First-principles data

Ba3In4O9 [R3]
functional: r²SCAN0
calculated minimum direct band gap: 4.225 eV

BaSrPdAl [R3m]
functional: r²SCAN+rVV10
ε1 at 633 nm: -8.3
imaginary relative permittivity (2nk) at 633 nm: 7.9